Simulation summary

With r2SCAN, we obtain for orthorhombic C1 Co1 Nb3 (space group Cmcm) a total spin moment per formula unit of 0.00 μB.

Calculations on tetragonal Ga2 Mn1 Pt1 (space group P4/mmm) with MS-B86bl (remark: not the ground state) yield a total spin moment per formula unit of 2.44 μB.

With rev-vdW-DF2, we obtain for Mg2TiAl (space group F222) (remark: doubtful: it relaxed to a cell whose proportions differ from the given one's by over 8%) a total spin moment per formula unit of 0.14 μB.

Calculations on Heusler MnPd2Sb (space group Fm-3m) with PBE yield a total spin moment per formula unit of 4.32 μB.

With r2SCAN0, we obtain for Mg2CdO3 (space group Immm) a total spin moment per formula unit of 0.00 μB.

With HSEsol, we obtain for PrNiO2 (space group P4/mmm) (remark: another spin order may be lower) a total spin moment per formula unit of 2.95 μB.

With rVV10, we obtain for tetragonal Fe1 Ni3 (space group P4/mmm) (remark: not the ground state) a total spin moment per formula unit of 0.51 μB.

With r2SCAN, we obtain for tetragonal Ag2 Gd1 (space group I4/mmm) a total spin moment per formula unit of 0.00 μB.

Calculations on antifluorite K2O with r2SCAN yield a total spin moment per formula unit of 0.00 μB.

Calculations on triclinic Cr2 Na5 Ni4 O12 (space group P-1) with PBE+U (remark: another spin order may be lower) yield a total spin moment per formula unit of 8.99 μB.

With r2SCAN, we obtain for rhombohedral Ni6 P1 Zn1 (space group R-3m) a total spin moment per formula unit of 0.00 μB.

With r2SCAN, we obtain for cubic Cu2 Ni1 Rh1 (space group Fm-3m) (remark: another spin order may be lower) a total spin moment per formula unit of 1.40 μB.

Calculations on tetragonal As2 Ba1 Cr1 Cu1 (space group I-4m2) with WC yield a total spin moment per formula unit of 2.99 μB.

With PW91, we obtain for cubic Ag1 Mn1 Pb1 Pt1 (space group F-43m) (remark: another spin order may be lower) a total spin moment per formula unit of 4.30 μB.

With LAK, we obtain for Ruddlesden–Popper Sr3V2O7 (space group I4/mmm) (remark: other calculations of this phase find no net moment) a total spin moment per formula unit of 2.00 μB.

Calculations on CsFeO3 (space group P63/mmc) with r2SCAN+U yield a total spin moment per formula unit of 0.00 μB.

With HSE06, we obtain for Sc2FeRu (space group P4/mmm) (remark: another spin order may be lower) a total spin moment per formula unit of 2.24 μB.

Calculations on monoclinic Pd3 Rh1 Se4 (space group P2/m) with r2SCAN (remark: the magnetic order is undecided) yield a total spin moment per formula unit of 0.42 μB.

With PBE, we obtain for tetragonal B2 Cs1 Mn2 (space group I4/mmm) (remark: another spin order may be lower) a total spin moment per formula unit of 3.82 μB.

Calculations on Ba2TcO4 (space group C2/m) with HSE06 yield a total spin moment per formula unit of 0.00 μB.

With r2SCAN, we obtain for tetragonal Cu1 Fe2 O8 Sr3 (space group P4/mmm) a total spin moment per formula unit of 0.00 μB.

With r2SCAN, we obtain for monoclinic Hf1 O12 Pb1 Ta2 Y2 (space group P2/c) a total spin moment per formula unit of 0.00 μB.

Calculations on tetragonal Co1 Ir1 Lu2 (space group P4/mmm) with PBEsol yield a total spin moment per formula unit of 0.35 μB.

Calculations on cubic Pt1 V1 (space group Pm-3m) with PBEsol yield a total spin moment per formula unit of 1.86 μB.

Calculations on hexagonal Al3 Fe1 N4 (space group P63mc) with r2SCAN yield a total spin moment per formula unit of 0.00 μB.

With PBE, we obtain for cubic La1 Mg1 Pd2 (space group Fm-3m) a total spin moment per formula unit of 0.00 μB.

With r2SCAN, we obtain for SmRh2B2C (space group P4/mmm) (remark: 4f moments left out) a total spin moment per formula unit of 0.00 μB.

With r2SCAN, we obtain for monoclinic Fe1 Mn3 Sb4 (space group C2/m) a total spin moment per formula unit of 13.72 μB.

With r2SCAN+D4, we obtain for Li2ZnO2 (space group P-4m2) a total spin moment per formula unit of 0.00 μB.

Calculations on CsCl-type YRh with HSE06 yield a total spin moment per formula unit of 0.00 μB.

Calculations on Ga2N (space group P2221) with r2SCAN yield a total spin moment per formula unit of 0.00 μB.

Calculations on SrCaFeGeO6 (space group F-43m) with LDA+U (remark: another spin order may be lower) yield a total spin moment per formula unit of 4.28 μB.